DFT results

* C12H12N2O5 (P-1, No. 2): r2SCAN+rVV10 electron density of states mass 5.7 m_e, effective density of conduction states at 300 K 3.4e+20 per cm³, distance to the next conduction band 0.04 eV, hole mass 11 m_e, hole density of states mass 9.3 m_e, effective density of valence states at 300 K 7.1e+20 per cm³
* FrOH·H2O (Cmc21): r2SCAN electron density of states mass 0.36 m_e, effective density of conduction states at 300 K 5.4e+18 per cm³, distance to the next conduction band 1.98 eV, hole mass 14 m_e, hole density of states mass 22 m_e, effective density of valence states at 300 K 2.6e+21 per cm³
* C14H11Cl2NO (Cc): r2SCAN+rVV10 electron density of states mass 7.5 m_e, effective density of conduction states at 300 K 5.1e+20 per cm³, distance to the next conduction band 0.00 eV, hole mass 2.8 m_e, hole density of states mass 3.3 m_e, effective density of valence states at 300 K 1.5e+20 per cm³
* Sr10Mg2Fe3Mo5O30 (P-1, No. 2): r2SCAN+U electron density of states mass 5.3 m_e, effective density of conduction states at 300 K 3e+20 per cm³, distance to the next conduction band of its spin 0.14 eV, hole mass 38 m_e, hole density of states mass 10 m_e, effective density of valence states at 300 K 7.9e+20 per cm³
* BeMnSe2 (beryllium manganese selenide) (I-42d, No. 122): r2SCAN electron density of states mass 7.0 m_e, effective density of conduction states at 300 K 4.7e+20 per cm³, distance to the next conduction band of its spin 0.03 eV, hole mass 1.8 m_e, hole density of states mass 4.1 m_e, effective density of valence states at 300 K 2.1e+20 per cm³
* CaAl2Si6O16 (P1, No. 1): r2SCAN electron density of states mass 0.57 m_e, effective density of conduction states at 300 K 1.1e+19 per cm³, distance to the next conduction band 1.32 eV, hole mass 10 m_e, hole density of states mass 15 m_e, effective density of valence states at 300 K 1.5e+21 per cm³
* TlBaPaS4 (thallium barium protactinium sulfide) (I4mm, No. 107): r2SCAN+rVV10 electron density of states mass 5.9 m_e, effective density of conduction states at 300 K 3.6e+20 per cm³, distance to the next conduction band 0.00 eV, hole mass 1.0 m_e, hole density of states mass 1.7 m_e, effective density of valence states at 300 K 5.5e+19 per cm³
* Ba2MnSi2O7 (C2/c, No. 15): r2SCAN+U electron density of states mass 0.46 m_e, effective density of conduction states at 300 K 7.7e+18 per cm³, distance to the next conduction band of its spin 0.92 eV, hole mass 50 m_e, hole density of states mass 20 m_e, effective density of valence states at 300 K 2.2e+21 per cm³
* B8O (Pm, No. 6): r2SCAN electron density of states mass 0.79 m_e, effective density of conduction states at 300 K 1.8e+19 per cm³, distance to the next conduction band 1.40 eV, hole mass 0.54 m_e, hole density of states mass 0.56 m_e, effective density of valence states at 300 K 1e+19 per cm³
* BaZn2(PO4)2 (R-3, No. 148): r2SCAN electron density of states mass 0.48 m_e, effective density of conduction states at 300 K 8.3e+18 per cm³, distance to the next conduction band 2.70 eV, hole mass 3.0 m_e, hole density of states mass 8.4 m_e, effective density of valence states at 300 K 6.1e+20 per cm³
* CuAuF6 (copper gold fluoride) (P2_1/c, No. 14): r2SCAN electron density of states mass 2.5 m_e, effective density of conduction states at 300 K 9.8e+19 per cm³, distance to the next conduction band of its spin 0.00 eV, distance to the conduction bottom of the other spin 0.54 eV, hole mass 0.57 m_e, hole density of states mass 1.3 m_e
* Fr4ZnP2 (francium zinc phosphide) (R-3m, No. 166): r2SCAN+rVV10 electron density of states mass 0.24 m_e, effective density of conduction states at 300 K 2.9e+18 per cm³, distance to the next conduction band 1.41 eV, hole mass 1.2 m_e, hole density of states mass 2.3 m_e, effective density of valence states at 300 K 8.7e+19 per cm³